Computed values

Ag$_4$Cu$_2$Ba$_3$ in C2/m, #12 was studied in r²SCAN, where its average Ba Bader charge equals 1.25 e, its average Cu Bader charge equals -0.50 e and its average Ag Bader charge equals -0.69 e.
Within r2SCAN+D4+SOC, AgZnInTe2Se in P1 is found to have an electron band mass of 0.07 m₀.
Within r2SCAN+rVV10, AlSb$_2$Te$_2$BrCl$_4$ in C2/c, #15 is found to have a stiffness coefficient c$_{11}$ of 42.7 GPa, a stiffness coefficient c$_{12}$ of 10.1 GPa, a stiffness coefficient c$_{13}$ of 11.5 GPa, a stiffness coefficient c$_{22}$ of 48.1 GPa, a stiffness coefficient c$_{23}$ of 22.4 GPa and a stiffness coefficient c$_{33}$ of 32.5 GPa.
Within GGA-PBEsol, K$_3$CsH$_4$O$_4$ in P1, #1 is found to have a theoretical density of 3.033 g/cc, a mean distance to the closest neighbouring atom of 1.550 Å, an a-axis length of 5.704 Å, a unit-cell parameter b of 5.747 Å, a c lattice constant of 5.774 Å and an average distance d$_{avg}$ from Cs to the 11 nearest atoms of 2.968 Å.
Within r²SCAN, Y3Sb5O12 in I-43m is found to have a bulk modulus B of 72 GPa.
RhFeTi$_2$ in Fm-3m, #225 was studied in r²SCAN, where its computed band-gap energy equals 0.00 eV.
Pt-site Pd (10-fold site) in Fe2P-type Pt$_2$Ge (16.7% Pd doping) was studied in HSE03 (remark: doubtful), where its DOS within ~0.4 eV of E$_F$ equals 0.213 states/eV per atom.
Within r²SCAN, Au$_2$Hf(1 0 1) surface in I4/mmm, #139 (top layer Au, then Hf) is found to have a vacuum work function of 4.93 eV.